Within r2SCAN meta-GGA, Cs2PdTeO5 (C2/m) is found to have a net spin moment of 0.0 μB per atom.

Within MACE-MPA-0 (machine-learned potential), TiNb2Ru3 (P4/mmm) is found to have a bulk elastic modulus of 213 GPa.